Simulation summary

SrCa2Bi2 [No. 164] by PET-OMat-S+D3(BJ) (machine-learned potential) → formation energy -0.9 eV per atom